First-principles data

Crystal	Space group	Method	Remark	Result
AlCoTi	I4mm	EAM (force field)	doubtful: it relaxed to a cell whose proportions differ from the given one's by over 8%	unit-cell volume (Z = 2) 90.17 Å³; volume per atom 15.03 Å³
AlIrZr	P-62m	r²SCAN+SOC	-	unit-cell volume 156.0 Å³; number of atoms in the cell 9
D019 Ir₃W	-	MACE-MPA-0 (machine-learned potential)	-	unit-cell volume 117.3 Å³; number of formula units Z 2
ordered Ge₀.₅Sn₀.₅O₂	P6₃	SevenNet-0 (machine-learned potential)	-	unit-cell volume (12 atoms) 256.8 Å³; volume per atom 21.40 Å³
MgCu2-type Ru₂Th	-	r2SCAN	-	unit-cell volume 444.9 Å³; number of formula units Z 8
BiZnBaNa	F-43m	MACE-MPA-0 (machine-learned potential)	-	unit-cell volume (Z = 4) 530.3 Å³
TaMnSe₃	P2₁/m	r²SCAN+rVV10	doubtful: it relaxed to a cell whose proportions differ from the given one's by over 8%	unit-cell volume 207.4 Å³; number of atoms in the cell 10; volume per atom 20.74 Å³
niobium(III) oxide	R-3	r2SCAN	-	unit-cell volume (hexagonal axes, 60 atoms) 819.0 Å³; volume per atom 13.65 Å³
CaZr3N4	Pm-3m	r²SCAN+rVV10	-	unit-cell volume (8 atoms) 98.48 Å³; volume per atom 12.31 Å³
CaNb2O4	Pbcm	HSE06	-	unit-cell volume 349.2 Å³; number of formula units Z 4
Ti3Co2Au3	P-62m	PBEsol	-	unit-cell volume (8 atoms) 116.6 Å³
scandium niobate	Cmmm	r2SCAN	-	unit-cell volume (12 atoms) 143.0 Å³
Ru₉MoNb₂	P-3m1	r2SCAN	-	unit-cell volume 172.2 Å³; number of formula units Z 1; volume per atom 14.35 Å³
Au₃Rb₅O₂	Pbam	PET-MAD-S 1.6+D3(BJ) (machine-learned potential)	-	unit-cell volume 579.6 Å³; number of atoms in the cell 20; volume per atom 28.98 Å³
IrLaSi	P4/nmm	r2SCAN	-	unit-cell volume (Z = 2) 132.3 Å³
SnZnSeTe	P3m1	PBE	-	unit-cell volume 135.7 Å³; number of atoms in the cell 4
lorandite (TlAsS₂)	-	rev-vdW-DF2	-	unit-cell volume (Z = 8) 836.5 Å³; volume per atom 26.14 Å³
NbTaC	P3m1	PET-OMat-S (machine-learned potential)	-	unit-cell volume (15 atoms) 212.0 Å³
MoTa₄Ti	F-43m	AM05	-	unit-cell volume (Z = 4) 429.1 Å³; volume per atom 17.88 Å³
TaWTiC₃	P3m1	PET-MAD-S 1.6 (machine-learned potential)	-	unit-cell volume 63.23 Å³; number of atoms in the cell 6
SrAs₂Se₂S₂	P1	PBEsol	-	unit-cell volume 186.7 Å³; number of atoms in the cell 7
IrSiS	P2₁	r2SCAN	-	unit-cell volume (12 atoms) 189.6 Å³
Rh₂Sb	Pnma	PET-OMat-S (machine-learned potential)	-	unit-cell volume 196.8 Å³; number of formula units Z 4
Ga₂BAlN₃Sb	Pm	r2SCAN	-	unit-cell volume 103.6 Å³; number of formula units Z 1
Bi₂La	Cmce	MACE-MPA-0 (machine-learned potential)	-	unit-cell volume (24 atoms) 806.3 Å³
WPbO₃	Pm-3m	PET-OMAD-S (machine-learned potential)	-	unit-cell volume 63.46 Å³; number of formula units Z 1
Nb₂VO₇	Cm	PBE+U	-	unit-cell volume 832.2 Å³; number of formula units Z 6
AlAu₂Ti	P4/mmm	HSE06	-	unit-cell volume (Z = 1) 66.06 Å³
AuMg₃	P6₃/mmc	PBEsol	-	unit-cell volume (Z = 2) 159.1 Å³
ordered Sn₀.₂₅Si₀.₂₅Ge₀.₅	Pmm2	PBEsol	-	unit-cell volume (4 atoms) 99.29 Å³; volume per atom 24.82 Å³
YSc₆N₇	I4/mmm	N12	-	unit-cell volume (28 atoms) 321.9 Å³; volume per atom 11.50 Å³
HgCdSe₂	Pmn2₁	PBE	-	unit-cell volume 242.0 Å³; number of formula units Z 2